Simulation summary

Formula  Space group  Theory  Vibrational free energy (50 K) [meV/atom]  Vibrational free energy (100 K) [meV/atom]  Vibrational free energy (200 K) [meV/atom]  Vibrational free energy (298 K) [meV/atom]  Vibrational free energy (600 K) [meV/atom]  Vibrational free energy (1000 K) [meV/atom]
monoclinic SrCaMnGaO5  #5  r2SCAN+U  60  59  49  31  -61  -239
CsHSO4  P21/c  DFT-r2SCAN  113  109  94  73  -22  -195
orthorhombic YNiGe2 (yttrium nickel germanide)  #63  DFT-r2SCAN  30  27  8  -22  -157  -394
monoclinic MnGe2F6  #14  r2SCAN+U  43  39  21  -5  -128  -349
chalcopyrite AgAlSe2  I-42d  DFT-r2SCAN  30  24  0.0  -34  -181  -436
rhombohedral intermetallic Sc2CuAl3  #166  DFT-r2SCAN  41  39  26  3  -108  -314
tetragonal FeAl2B2 (iron aluminum boride)  #127  DFT-r2SCAN  76  76  70  59  -12  -159
monoclinic Mg2Te3 (magnesium telluride)  #15  r2SCAN+rVV10  24  17  -8  -45  -202  -470
YSb3O9  P21/m  DFT-r2SCAN  73  72  65  50  -28  -186
Eu(SCN)2  C2/c  DFT-r2SCAN  83  79  64  41  -66  -260
monoclinic SrFeTeO6  #5  r2SCAN+U  68  66  57  40  -46  -215
tetragonal ordered AgIn0.5Al0.5Se2  #82  r2SCAN+rVV10  26  19  -8  -45  -203  -472
monoclinic Rb2Al2Sb3 (rubidium aluminum antimonide)  #12  r2SCAN+rVV10  23  15  -12  -51  -214  -489
CsCl-type LaTl  -  DFT-r2SCAN  9  -3  -43  -95  -301  -634
tetragonal AgAlSiSe4  #82  r2SCAN+rVV10  35  30  9  -21  -158  -397
tetragonal AgCu2TaS4 (silver copper tantalum sulfide)  #111  DFT-r2SCAN  36  32  12  -17  -149  -382